- rock-salt strontium polonide: PBEsol, with the gap widened to HSE06's high-frequency dielectric constant with the band gap corrected to the HSE06 value 6.2, static dielectric constant with the band gap corrected to the HSE06 value 12.5